Task: estimate the r2SCAN+rVV10 result for cubic RuSi(100) with a cubic Ge(111) overlayer.
Answer: separation work 2.40 J m-2, minimum interfacial distance 2.40 Å and interface dipole potential step ΔV 0.159 eV

Task: estimate the r2SCAN result for Sr3Au2Al9 (space group Immm, #71).
Answer: ratio of absorption cross-section to particle volume for a small sphere suspended in water at wavelengths of 400 to 700 nm 14 μm²/μm³ and ratio of absorption cross-section to particle volume for a small sphere suspended in water at wavelengths of 700 to 1350 nm 5.0 μm²/μm³

Q: What does PBEsol+U give for Ca3HfTiO7 (space group I4mm, #107)?
A: The reciprocal of the direction-averaged inverse hole effective mass is 1.317 m_0.

Task: estimate the a dielectric-dependent hybrid + spin-orbit coupling result for the interface of YScO3 with Ca0.5Sr0.5ZrO3, strained to YScO3 (001) (remark: this method failed a lab check: barrier for electrons).
Answer: band offset CBM(Sr0.5Ca0.5ZrO3) − CBM(YScO3) -1.431 eV

Q: What does r2SCAN give for Al migration by the vacancy mechanism in CdTe (space group F-43m) (zinc-blende, on Cd's site, paired with a vacancy of Cd, charge -1)?
A: The three-dimensional migration energy is 1.70 eV and the highest transition state energy for dopant hopping is 1.70 eV.

Task: estimate the PBEsol result for Y4ZrRh2N (space group C2/c, #15).
Answer: crystal density 6.64 g/cm³, decomposition energy (negative if stable) 61 meV atom⁻¹ and density of states at the Fermi level 0.75 per eV per atom

Task: estimate the r2SCAN result for Bi2Mg4O9 (space group P-3c1, #165).
Answer: specific isochoric heat capacity cv at T = 298 K 0.433 J/(g K)

Q: What does r2SCAN+rVV10 give for Cs3Ag3Sb2 (space group R-3m, #166)?
A: The average volume per atom is 36.2 Å3/atom.